formula & space group & functional & result \\
\hline
Li2Co12P7 & No. 174 & r²SCAN & orbital-resolved DOS at E_F for Co 3d (eV⁻¹ per Co atom) 0.51; orbital-resolved DOS at E_F for P 3p (eV⁻¹ per P atom) 0.12 \\
CaNi2Si2 & No. 139 & r²SCAN & orbital-resolved DOS at E_F for Ca 3d (eV⁻¹ per Ca atom) 0.35; orbital-resolved DOS at E_F for Ni 3d (eV⁻¹ per Ni atom) 0.63; orbital-resolved DOS at E_F for Si 3p (eV⁻¹ per Si atom) 0.39 \\
ZrTa5Nb4 & No. 123 & r²SCAN & orbital-resolved DOS at E_F for Zr 4d (eV⁻¹ per Zr atom) 1.16; orbital-resolved DOS at E_F for Ta 5d (eV⁻¹ per Ta atom) 1.10; orbital-resolved DOS at E_F for Nb 4d (eV⁻¹ per Nb atom) 1.09 \\